DFT results

At the r2SCAN+rVV10 level, Al(111) on top of YPO4(110) (remark: this method failed a lab check: work of separation) shows an interface separation energy of 0.532 J/m2.
At the DFT-r2SCAN level, Nd3WO6(BO3) [P63] shows a stiffness matrix element C11 of 221 GPa, a stiffness matrix element C12 of 96.4 GPa, a stiffness matrix element C13 of 89.1 GPa, a stiffness matrix element C33 of 212 GPa and a stiffness matrix element C44 of 56.4 GPa.
At the r2SCAN+rVV10 level, RuO2(110) on top of SiO2(001) [P41212] shows a minimum atom–atom distance between film and substrate of 1.64 angstrom.
At the r2SCAN+rVV10 level, Ba4Sb2N [I4/mmm] shows a N atomic magnetic moment μ(N) of 0.67 μ_B.
At the r2SCAN+rVV10 level, TiV2Te6 [P-1] shows a stiffness matrix element C44 of 22.9 GPa, a stiffness matrix element C55 of 11.0 GPa, a stiffness matrix element C66 of 12.1 GPa, a stiffness matrix element C14 of 0.8 GPa, a stiffness matrix element C15 of -0.5 GPa and a stiffness matrix element C16 of -0.6 GPa.
According to DFT-r2SCAN, Sc2PtGa [P21/m] has an average Bader volume per Sc atom of 11.4 Å³, an average Bader volume per Pt atom of 29.2 Å³ and an average Bader volume per Ga atom of 23.1 Å³.
According to DFT-r2SCAN, Ba2CePtO6 [Fm-3m] has a F_vib including zero-point energy at 50 K of 52 meV/atom, a F_vib including zero-point energy at 100 K of 50 meV/atom, a F_vib including zero-point energy at 200 K of 36 meV/atom, a F_vib including zero-point energy at 298 K of 13 meV/atom, a F_vib including zero-point energy at 600 K of -95 meV/atom and a F_vib including zero-point energy at 1000 K of -294 meV/atom.
At the r2SCAN+rVV10 level, Ba3Sr2LaTe6 [C2/m] shows a Ba 5d projected DOS at the Fermi level (states/eV per Ba atom) of 0.38, a Sr 4d projected DOS at the Fermi level (states/eV per Sr atom) of 0.19, a La 5d projected DOS at the Fermi level (states/eV per La atom) of 0.96, a La 4f projected DOS at the Fermi level (states/eV per La atom) of 0.12, a Te 5s projected DOS at the Fermi level (states/eV per Te atom) of 0.001 and a Te 5p projected DOS at the Fermi level (states/eV per Te atom) of 0.028.
At the DFT-r2SCAN level, Er(HSO4)3 [P21/c] shows a ΔH_f of -1.72 eV atom⁻¹.
At the DFT-r2SCAN level, La3Ni4Ga2 [C2/m] shows a SC gap of 0.47 meV, a relative variation of the superconducting energy gap Δ of 42 %, a London penetration length of 90 nm, a superconducting coherence length of 70 nm, an electronic heat capacity coefficient renormalised by electron-phonon coupling of 31 mJ/(K² mol of formula units) and a D(E_F) including both spins of 0.85 per eV per atom.
According to SevenNet-0 (machine-learned potential), V2NbCo3 [P4/mmm] (remark: doubtful: it relaxed to a cell whose proportions differ from the given one's by over 8%; without LO-TO splitting) has a highest optical phonon frequency at Γ of 193 cm⁻¹.
According to DFT-r2SCAN, Au2InGa2 [P63/mmc] has a λ of 0.46, a partial λ of the lowest three phonon branches relative to λ_tot of 27 %, a superconducting critical temperature T_c of 0.40 K, an anisotropic superconducting transition temperature of 0.40 K, a McMillan T_c of 0.50 K and a critical temperature T_c estimated with the Allen–Dynes equation of 0.51 K.